First-principles data

Q: What does r2SCANh give for PbS in No. 130?
A: The net magnetisation per formula unit is 0.00 μ_B.

Q: What does DFT-PBEsol give for Fe5CoRhPd3 in No. 99 (remark: another spin order may be lower)?
A: The net magnetisation per formula unit is 17.89 μ_B.

Task: estimate the DFT-r2SCAN result for Gd2In5 in No. 65.
Answer: net magnetisation per formula unit 0.00 μ_B

Task: estimate the r2SCAN+rVV10 result for TlUOBr4 in C2/m.
Answer: net magnetisation per formula unit 0.00 μ_B

Task: estimate the DFT-r2SCAN result for ZrTaN3 in Ibca.
Answer: net magnetisation per formula unit 0.00 μ_B

Q: What does r2SCAN+rVV10 give for CdAlAsS in No. 160?
A: The net magnetisation per formula unit is 0.00 μ_B.

Task: estimate the vdW-DF2 result for orthorhombic EuMnO3.
Answer: net magnetisation per formula unit 2.99 μ_B

Task: estimate the DFT-r2SCAN result for Cu2MnFeO4 in No. 15 (remark: another spin order may be lower).
Answer: net magnetisation per formula unit 8.99 μ_B

Task: estimate the DFT-r2SCAN result for TiTa2W2B4C3 in No. 187.
Answer: net magnetisation per formula unit 0.00 μ_B

Task: estimate the DFT-r2SCAN result for Sc2Ir2B in No. 15.
Answer: net magnetisation per formula unit 0.00 μ_B

Task: estimate the DFT-r2SCAN result for Ge3MoN4 in No. 166.
Answer: net magnetisation per formula unit 0.00 μ_B

Q: What does r2SCAN+U+rVV10 give for cubic KMnCl3?
A: The net magnetisation per formula unit is 0.00 μ_B.

Task: estimate the DFT-PBE result for Mn2Fe3 in Immm (remark: doubtful; another spin order may be lower).
Answer: net magnetisation per formula unit 1.83 μ_B

Q: What does DFT-r2SCAN give for RbDyO2 in No. 166 (remark: other calculations of this phase find no net moment)?
A: The net magnetisation per formula unit is 5.00 μ_B.

Q: What does EV93 give for FeCoNi2 in No. 164 (remark: another spin order may be lower)?
A: The net magnetisation per formula unit is 5.64 μ_B.

Task: estimate the r2SCAN+U result for LiFe4VO8 in No. 12.
Answer: net magnetisation per formula unit 2.00 μ_B

Task: estimate the LAK result for CrBr3 in No. 148.
Answer: net magnetisation per formula unit 3.0 μ_B

Task: estimate the r2SCAN+rVV10 result for NaRuBr6 in No. 84.
Answer: net magnetisation per formula unit 0.00 μ_B

Q: What does DFT-r2SCAN give for Au6InAl2 in No. 15?
A: The net magnetisation per formula unit is 0.00 μ_B.

Task: estimate the DFT-PBEsol result for Mn6Ga2CN in P4/mmm (remark: another spin order may be lower).
Answer: net magnetisation per formula unit 7.31 μ_B

Q: What does PBEsol+D3(BJ) give for CuCdZn2O4 in P3m1?
A: The net magnetisation per formula unit is 0.00 μ_B.

Task: estimate the DFT-r2SCAN result for Sc2IrO6 in No. 150.
Answer: net magnetisation per formula unit 0.00 μ_B

Q: What does DFT-r2SCAN give for Cd3FeC4O12 in P-1 (remark: another spin order may be lower)?
A: The net magnetisation per formula unit is 4.0 μ_B.

Task: estimate the r2SCAN+rVV10 result for La4SnO4Cl2 in I4/mmm.
Answer: net magnetisation per formula unit 0.00 μ_B